amorphous SiAlOx (Si:Al = 89:11) by a learned potential → mass density 2.220 g/cm³, atomic density (N) 66.635 atoms/nm³, average cation coordination number 3.997
Mg2Ni3Ga2 (R-3m, rhombohedral) by r²SCAN → Ni–Ga nearest-neighbor distance 2.36 Å, Mg–Ni nearest-neighbor distance 2.52 Å
graţianite (Bi2MnS4) by r²SCAN → Mn–S nearest-neighbor distance 2.48 Å, Bi–S nearest-neighbor distance 2.62 Å
SnTe3 (P2_1/m, monoclinic) by optB86b-vdW → sliding energy barrier 20.35 meV/Å^2, interlayer sliding barrier (at the harder gap if there are two) 20.35 meV/Å^2